Calculated properties

With r2SCAN with HSE06 band edges, we obtain for silicon on the magnesium site in MgCdSi2As4 (space group I-4) (in the growth that favours it most) an energy of defect formation with the Fermi level at the gap centre of 1.72 eV. Calculations on interstitial Te in Cd4TeSe3 (space group Pmm2) (in the growth that favours it most) with r2SCAN+rVV10 with HSE06 band edges (remark: further charges may be stable) yield an energy of defect formation with the Fermi level at the gap centre of 2.09 eV. Calculations on F on Te's site in BiSiTe3 (space group P-31m) (in the growth that favours it most) with r2SCAN+rVV10 with HSE06 band edges (remark: further charges may be stable) yield an energy of defect formation with the Fermi level at the gap centre of 1.34 eV. Calculations on a sulfur vacancy in AgInTeS (space group Cc) (in the growth that favours it most) with r2SCAN+rVV10 with HSE06 band edges yield an energy of defect formation with the Fermi level at the gap centre of 1.24 eV. Calculations on germanium incorporated on the antimony sublattice in half-Heusler ScNiSb (in the growth that favours it most) with r2SCAN with HSE06 band edges yield an energy of defect formation with the Fermi level at the gap centre of 0.08 eV. Calculations on a gallium vacancy in GaAlP2 (space group P-4m2) (in the growth that favours it most) with r2SCAN with HSE06 band edges (remark: further charges may be stable) yield an energy of defect formation with the Fermi level at the gap centre of 3.43 eV.